crystal	symmetry	functional	remark	result	observed
monoclinic Ni2Sb4Sr3	C2/m, monoclinic	r²SCAN+rVV10	-	product of resistivity and electron mean free path along the least favourable axis 161 ×10⁻¹⁶ Ω m²	-
CdMnH2Cl8	C2/m	r²SCAN+U+rVV10	-	ΔE_hull 35 meV per atom; density 2.88 g cm⁻³	-
1T-CNb2S2	-	vdW-DF-cx	-	calculated band gap 0.0 eV	CNb2S2 (MXene): band gap = 0 eV (a metal, no gap)
tetragonal AuCo4Sc5	P4/mmm, tetragonal	DFT (r2SCAN)	metallic, and in good metals electrons carry most of the heat	Pugh's ratio B/G 1.74; longitudinal sound velocity vL 5.22 km/s; speed of sound (transverse waves) 2.98 km/s; mean sound speed 3.31 km/s; Debye temperature 388 K; amorphous limit of the lattice thermal conductivity 0.97 W/m·K	-